We ran PBEsol+DMFT at 600 K on strontium ruthenium oxide (SrRu<sub>4</sub>O<sub>12</sub>) in Im-3 (double counting: following, bands: pbesol, kelvin: 600) and found that its smaller of the magnetic-ion shares of the valence and conduction band edge states in DMFT, taken as 0 when no gap exists or a wide band sets it is 0.00 %.

We ran DFT-r2SCAN on SrMgAu<sub>2</sub>Al intermetallic in I-4m2 and found that its cell volume per atom is 22.5 Å³/atom.

We ran r2SCAN+rVV10 shifted to the HSE06 gap on C<sub>8</sub>H<sub>12</sub>ClNO<sub>2</sub> in Cc and found that its refractive index extrapolated to infinite wavelength is 1.71, its high-frequency dielectric constant is 2.94, its refractive index n (λ = 589 nm) is 1.76, its birefringence Δn at long wavelengths is 0.303, its birefringence value (Δn) at λ = 589 nm is 0.349 and its reciprocal dispersive power is 22.

When Rb<sub>5</sub>PdO<sub>2</sub>I in P4/mmm is calculated with r2SCAN+rVV10 shifted to the HSE06 gap, the refractive index extrapolated to infinite wavelength is 1.90, the high-frequency dielectric constant is 3.59, the refractive index n (λ = 589 nm) is 2.05, the birefringence Δn at long wavelengths is 0.046, the birefringence value (Δn) at λ = 589 nm is 0.290 and the direct absorption edge (α = 1 μm⁻¹) is 1.66 eV.

We ran DFT-r2SCAN on strontium zinc germanide (Sr<sub>3</sub>Zn<sub>3</sub>Ge<sub>2</sub>) in Cmcm and found that its free-carrier plasma frequency is 2.09 eV, its RMS Fermi velocity is 3.51 ×10⁵ m/s, its figure of merit ρ<sub>0λ</sub> is 42.1 ×10⁻¹⁶ Ω m², its lowest plasma frequency ω<sub>p</sub> is 1.45 eV, its largest principal plasma frequency is 2.87 eV and its ρ × λ (best axis) is 23.3 ×10⁻¹⁶ Ω m².

We ran r2SCAN+rVV10 on (ZrO<sub>2</sub>)<sub>0.667</sub>(Bi<sub>2</sub>O<sub>3</sub>)<sub>0.26</sub>(Nb<sub>2</sub>O<sub>5</sub>)<sub>0.073</sub> glass (remark: a learned potential made the glass) and found that its dielectric constant (electronic part) is 5.05 and its static dielectric constant κ is 28.4.

When the low-temperature CrI<sub>3</sub>(0001)/hexagonal MoTe<sub>2</sub>(0001) interface is calculated with r2SCAN+rVV10 with HSE06 band edges, the valence band offset (CrI<sub>3</sub> relative to MoTe<sub>2</sub>) is -0.702 eV and the conduction band offset (CrI<sub>3</sub> relative to MoTe<sub>2</sub>) is -0.432 eV.

When K<sub>4</sub>Pt<sub>2</sub>Te<sub>3</sub>Se in Cm (+0.8% (100) biaxial strain) is calculated with TASK, the calculated smallest valence-to-conduction band gap at the same k-point is 1.850 eV.